Within HSE06, MgRuN₂ (Pna2₁) is found to have a unit cell volume (16 atoms) of 196.6 Å³. Within r²SCAN, HfTaCoSi₂ (I-4m2) (remark: doubtful) is found to have a unit cell volume of 156.1 Å³, a number of atoms in the cell of 10 and a volume per atom of 15.61 Å³. Within PBE, Ba2CaMoO6 (I4/m) is found to have a unit cell volume (Z = 2) of 301.8 Å³. Within r²SCAN, MgIn₂Ru₃Ir₃Sn₃ (Imm2) is found to have a unit cell volume of 389.6 Å³ and a number of formula units Z of 2. Within PBEsol, Ca₂Pt₃Au (R-3m) is found to have a unit cell volume (hexagonal axes) of 338.9 Å³ and a number of formula units Z of 3. Within r²SCAN, Cr₂MnFeAl₂ (P4mm) is found to have a unit cell volume (Z = 1) of 82.02 Å³. Within rSCAN, HfNbN (P4/nmm) is found to have a unit cell volume (6 atoms) of 83.56 Å³. Within r²SCAN+rVV10, NaSn2Sb2 (R3m) is found to have a unit cell volume (hexagonal axes) of 459.3 Å³ and a number of formula units Z of 3. Within PBEsol, Ti₃Fe₂Al (P4/mmm) is found to have a unit cell volume of 81.59 Å³, a number of formula units Z of 1 and a volume per atom of 13.60 Å³. La2Ir (P-3m1) was studied in PET-OMat-S (machine-learned potential), where its unit cell volume (3 atoms) equals 104.9 Å³. Within optB86b-vdW, AcF₂I (P-3m1) is found to have a unit cell volume (Z = 2) of 191.2 Å³. Within r²SCAN, AlVTa2O8 (I-4) is found to have a unit cell volume (24 atoms) of 236.9 Å³ and a volume per atom of 9.872 Å³. Y₃Bi₂Se (P-3m1) was studied in r²SCAN+rVV10, where its unit cell volume (6 atoms) equals 171.5 Å³. BaTiS₃ (C2/m) was studied in PET-OMAD-S (machine-learned potential), where its unit cell volume (20 atoms) equals 439.6 Å³. LiAgS (Cmme) was studied in MACE-MPA-0 (machine-learned potential), where its unit cell volume (12 atoms) equals 237.6 Å³. LiYbBi (P6₃mc) was studied in r²SCAN+rVV10, where its unit cell volume equals 589.2 Å³ and its number of formula units Z equals 8.